Calculated properties

| formula | space group | method | C11 [GPa] | C12 [GPa] | C13 [GPa] | C22 [GPa] | C23 [GPa] | C33 [GPa] |
|---|---|---|---|---|---|---|---|---|
| yttrium manganese silicide YMn3Si2 | C2/m, no. 12 | DFT (r2SCAN) | 99.5 | 65.3 | 44.5 | 155 | 47.2 | 162 |
| CuSnSbS4 | Imma, no. 74 | DFT (r2SCAN) | 106 | 43.7 | 54.4 | 118 | 61.5 | 95.1 |